{"compound": "monoclinic Co5Cr", "space_group": "Pm", "method": "PBEsol+DMFT", "electronic specific heat coefficient [mJ/(mol K²)]": 46.530}
{"compound": "tetragonal InTi3", "space_group": "P4/mmm", "method": "PBEsol+DMFT", "electronic specific heat coefficient [mJ/(mol K²)]": 20.404}
{"compound": "orthorhombic InRh2P (100) surface", "space_group": "Pmmn", "system": "3.5 Å film", "method": "PBEsol+DMFT", "electronic specific heat coefficient [mJ/(mol K²)]": 4.092}
{"compound": "trigonal MoV2S5Te", "space_group": "P3m1", "method": "PBEsol+DMFT", "electronic specific heat coefficient [mJ/(mol K²)]": 40.149}
{"compound": "trigonal AlCo4W (10-10) surface", "space_group": "P-3m1", "system": "4.0 Å film", "method": "PBEsol+DMFT", "electronic specific heat coefficient [mJ/(mol K²)]": 81.66}
{"compound": "TiTaZn4", "space_group": "P4/mmm", "method": "PBEsol+DMFT", "electronic specific heat coefficient [mJ/(mol K²)]": 8.790}
{"compound": "L12 GaFe3", "system": "+0.75% uniaxial strain along [111]", "method": "PBEsol+DMFT", "electronic specific heat coefficient [mJ/(mol K²)]": 107.96}
{"compound": "VPd3", "space_group": "P63/mmc", "method": "PBEsol+DMFT", "electronic specific heat coefficient [mJ/(mol K²)]": 29.760}
{"compound": "cubic PtV", "space_group": "Pm-3m", "system": "on the lattice of VRu", "method": "PBEsol+DMFT", "electronic specific heat coefficient [mJ/(mol K²)]": 18.588}
{"compound": "hexagonal Fe3N (triiron nitride)", "space_group": "P6322", "method": "PBEsol+DMFT", "electronic specific heat coefficient [mJ/(mol K²)]": 53.08}
{"compound": "Ru6Ti5As", "system": "(001)-oriented slab, about 13 Å thick (on the ordered crystal's own axes)", "method": "PBEsol+DMFT", "electronic specific heat coefficient [mJ/(mol K²)]": 18.90}
{"compound": "rhombohedral InMn2Y", "space_group": "R3m", "method": "PBEsol+DMFT", "electronic specific heat coefficient [mJ/(mol K²)]": 18.352}